Calculated properties

| Compound | Space group | Case | Theory | Remark | Surface energy per unit area [J m⁻²] |
|---|---|---|---|---|---|
| calcium magnesium arsenide CaMg<sub>5</sub>As<sub>4</sub> | P-3m1 | (11-20)-oriented surface, 6.4 Å thick | HSE06 | - | 0.9 |
| VFeAs2 | P2_1/m | (101) facet | r²SCAN | - | 1.0 |
| lithium strontium vanadium fluoride LiSrVF<sub>6</sub> | P-31c | (10-12)-oriented surface | r²SCAN | perhaps lowered by a distortion | 0.6 |
| CaIn3 | Pm-3m | (110) surface | r²SCAN | - | 0.7 |
| CoSi<sub>3</sub>P<sub>3</sub> | P2<sub>1</sub> | (102)-oriented surface, Si-terminated, with P beneath | r²SCAN | - | 1.3 |
| Ag<sub>2</sub>Ti<sub>2</sub>VO<sub>10</sub>P | C2 | (100)-oriented surface | r2SCAN+rVV10 | - | 0.7 |
| Ag<sub>2</sub>Pt<sub>6</sub>CaNaB<sub>2</sub> | P6/mmm | (10-13)-oriented surface | r²SCAN | - | 1.4 |
| intermetallic Ag<sub>2</sub>ZnIn<sub>7</sub> | I4/mmm | (213)-oriented surface | r²SCAN | - | 0.5 |
| hafnium tungsten silicide HfWSi | Pnma | (101)-oriented surface, HfSi-terminated, with Hf beneath | r²SCAN | - | 2.6 |
| strontium iridium copper silicide Sr<sub>2</sub>Ir<sub>2</sub>CuSi<sub>3</sub> | Amm2 | (010)-oriented surface, 4.2 Å thick | PBEsol | - | 1.4 |
| sodium chromium oxide NaCr<sub>3</sub>O<sub>8</sub> | C2/m | (112)-oriented surface, O-terminated, with O beneath | r2SCAN+U | - | 0.5 |
| thallium phosphide TlP | P2<sub>1</sub>2<sub>1</sub>2<sub>1</sub> | (101)-oriented surface | r²SCAN | - | 0.1 |
| intermetallic NbMo | P4/nmm | (100)-oriented surface, 9.0 Å thick | r²SCAN | - | 2.7 |
| Sb2Te3 | C2/m | (10-1) surface, ending in Te over Sb | r2SCAN+rVV10 | - | 0.2 |
| rubidium copper titanium sulfide Rb<sub>3</sub>CuTiS<sub>4</sub> | C222<sub>1</sub> | (010)-oriented surface | r²SCAN | perhaps lowered by a distortion | 0.2 |
| cadmium telluride CdTe | Pbca | (010)-oriented surface, 9.2 Å thick | r2SCAN+rVV10 | - | 0.3 |
| PbTb5Te5 | C2/m | (20-1) facet | r2SCAN+rVV10 | - | 0.7 |
| intermetallic V<sub>5</sub>Mn<sub>6</sub>Ga | Immm | (100)-oriented surface | r²SCAN | - | 2.1 |
| intermetallic YbHgPb | P6<sub>3</sub>/mmc | (11-20)-oriented surface, YbHgPb-terminated, with YbHgPb beneath | r²SCAN | - | 0.5 |
| Sr2Zn2As3 | C2/m | (001) surface, ending in Sr over As | r²SCAN | - | 0.8 |
| strontium zinc oxide SrZnO<sub>2</sub> | Pna2<sub>1</sub> | (100)-oriented surface, 9.4 Å thick | r²SCAN | doubtful: it includes the strain energy of another functional's geometry | 0.8 |
| Hg8Cd3CrTe12 | P1 | (010) surface | r2SCAN+rVV10 | - | 0.3 |
| GaMg<sub>2</sub>SbN<sub>4</sub> | Pmn2<sub>1</sub> | (110)-oriented surface | r2SCAN+rVV10 | - | 1.6 |
| Ba2TmCu3O6 | P4/mmm | (103) facet, top layer O, then O and O | r²SCAN | - | 0.9 |